Computed values

β-Ti was studied in GFN1-xTB (tight binding), where its volume of the conventional unit cell (2 atoms) equals 35.59 Å³ and its volume per atom equals 17.80 Å³.